{"formula": "tetragonal GdPS4", "sg": "I4_1/acd", "case": "temperature: 300 K", "xc": "r2SCAN meta-GGA", "lattice thermal conductivity within one 100 nm grain (a) [W/(m K)]": 1.1, "lattice thermal conductivity within one 100 nm grain (b) [W/(m K)]": 1.1, "lattice thermal conductivity within one 100 nm grain (c) [W/(m K)]": 1.2}
{"formula": "orthorhombic CdPt3O6", "sg": "Cmmm", "case": "temperature: 600 K", "xc": "r2SCAN meta-GGA", "lattice thermal conductivity within one 100 nm grain (a) [W/(m K)]": 9.0, "lattice thermal conductivity within one 100 nm grain (b) [W/(m K)]": 8.2, "lattice thermal conductivity within one 100 nm grain (c) [W/(m K)]": 14}
{"formula": "LiSrAs", "sg": "Pnma", "case": "at 600 K", "xc": "r2SCAN meta-GGA", "lattice thermal conductivity within one 100 nm grain (a) [W/(m K)]": 0.99, "lattice thermal conductivity within one 100 nm grain (b) [W/(m K)]": 1.4, "lattice thermal conductivity within one 100 nm grain (c) [W/(m K)]": 0.86}
{"formula": "orthorhombic SrGa4S7", "sg": "Pmn2_1", "case": "temperature: 600 K", "xc": "r2SCAN meta-GGA", "lattice thermal conductivity within one 100 nm grain (a) [W/(m K)]": 0.49, "lattice thermal conductivity within one 100 nm grain (b) [W/(m K)]": 0.63, "lattice thermal conductivity within one 100 nm grain (c) [W/(m K)]": 0.57}
{"formula": "rhombohedral BiCr3(BO3)4", "sg": "R32", "case": "temperature: 600 K", "xc": "r2SCAN+U", "lattice thermal conductivity within one 100 nm grain (a) [W/(m K)]": 3.9, "lattice thermal conductivity within one 100 nm grain (b) [W/(m K)]": 3.9, "lattice thermal conductivity within one 100 nm grain (c) [W/(m K)]": 3.7}
{"formula": "alpha-PbO2-type SnO2", "sg": "Pbcn", "case": "temperature: 300 K", "xc": "r2SCAN meta-GGA", "lattice thermal conductivity within one 100 nm grain (a) [W/(m K)]": 14, "lattice thermal conductivity within one 100 nm grain (b) [W/(m K)]": 12, "lattice thermal conductivity within one 100 nm grain (c) [W/(m K)]": 16}
{"formula": "La2N2Se", "sg": "C2/c", "case": "at 300 K", "xc": "r2SCAN meta-GGA", "lattice thermal conductivity within one 100 nm grain (a) [W/(m K)]": 2.2, "lattice thermal conductivity within one 100 nm grain (b) [W/(m K)]": 2.5, "lattice thermal conductivity within one 100 nm grain (c) [W/(m K)]": 2.3}
{"formula": "monoclinic Ge2SiSe4", "sg": "P2_1/c", "case": "temperature: 300 K", "xc": "r2SCAN+rVV10", "lattice thermal conductivity within one 100 nm grain (a) [W/(m K)]": 0.69, "lattice thermal conductivity within one 100 nm grain (b) [W/(m K)]": 0.48, "lattice thermal conductivity within one 100 nm grain (c) [W/(m K)]": 0.62}
{"formula": "orthorhombic AlSnO(BO3)", "sg": "Pnma", "case": "temperature: 300 K", "xc": "r2SCAN meta-GGA", "lattice thermal conductivity within one 100 nm grain (a) [W/(m K)]": 3.9, "lattice thermal conductivity within one 100 nm grain (b) [W/(m K)]": 6.0, "lattice thermal conductivity within one 100 nm grain (c) [W/(m K)]": 3.6}
{"formula": "monoclinic Ca2CoF6", "sg": "P2_1/c", "case": "temperature: 300 K", "xc": "r2SCAN+U", "lattice thermal conductivity within one 100 nm grain (a) [W/(m K)]": 2.2, "lattice thermal conductivity within one 100 nm grain (b) [W/(m K)]": 2.2, "lattice thermal conductivity within one 100 nm grain (c) [W/(m K)]": 1.6}
{"formula": "orthorhombic NaCdSb", "sg": "Pnma", "case": "temperature: 300 K", "xc": "r2SCAN+rVV10", "lattice thermal conductivity within one 100 nm grain (a) [W/(m K)]": 0.56, "lattice thermal conductivity within one 100 nm grain (b) [W/(m K)]": 0.88, "lattice thermal conductivity within one 100 nm grain (c) [W/(m K)]": 0.99}
{"formula": "orthorhombic CaMgGe", "sg": "Pnma", "case": "temperature: 300 K", "xc": "r2SCAN meta-GGA", "lattice thermal conductivity within one 100 nm grain (a) [W/(m K)]": 3.3, "lattice thermal conductivity within one 100 nm grain (b) [W/(m K)]": 3.6, "lattice thermal conductivity within one 100 nm grain (c) [W/(m K)]": 3.2}
{"formula": "ScIn2CrO6", "sg": "R3", "case": "at 600 K", "xc": "r2SCAN+U", "lattice thermal conductivity within one 100 nm grain (a) [W/(m K)]": 3.7, "lattice thermal conductivity within one 100 nm grain (b) [W/(m K)]": 3.7, "lattice thermal conductivity within one 100 nm grain (c) [W/(m K)]": 3.8}
{"formula": "tetragonal ordered Mg0.25Zn0.75S", "sg": "I-42m", "case": "temperature: 600 K", "xc": "r2SCAN meta-GGA", "lattice thermal conductivity within one 100 nm grain (a) [W/(m K)]": 4.0, "lattice thermal conductivity within one 100 nm grain (b) [W/(m K)]": 4.0, "lattice thermal conductivity within one 100 nm grain (c) [W/(m K)]": 3.8}
{"formula": "monoclinic SrZnB2O5", "sg": "C2", "case": "temperature: 600 K", "xc": "r2SCAN meta-GGA", "lattice thermal conductivity within one 100 nm grain (a) [W/(m K)]": 1.9, "lattice thermal conductivity within one 100 nm grain (b) [W/(m K)]": 1.4, "lattice thermal conductivity within one 100 nm grain (c) [W/(m K)]": 1.1}
{"formula": "orthorhombic ZrSnSe4", "sg": "Imm2", "case": "temperature: 300 K", "xc": "r2SCAN+rVV10", "lattice thermal conductivity within one 100 nm grain (a) [W/(m K)]": 3.5, "lattice thermal conductivity within one 100 nm grain (b) [W/(m K)]": 2.2, "lattice thermal conductivity within one 100 nm grain (c) [W/(m K)]": 0.48}